Simulation summary

- Se4 Sn2 Ta1 Te2 (space group C2/m), biaxially strained by +0.5% in the (001) plane: DFT-LDA average volume per atom 25.6 Å^3/atom
- C3 Ge1 Sn1 V3 (space group Amm2): r²SCAN average volume per atom 14.7 Å^3/atom